First-principles data

PET-MAD gives the (210) face of TiP₂ in Pnma an energy of the H₂O dissociation transition state, optimised and evaluated with a machine-learned interatomic potential of -0.36 eV, a machine learning force field (MLFF) energy of nondissociative H₂O adsorption at MLFF-relaxed geometries of -0.93 eV and a MLIP energy of adjacent coadsorbed H₂O fragments (MLIP-relaxed structures) of -1.25 eV.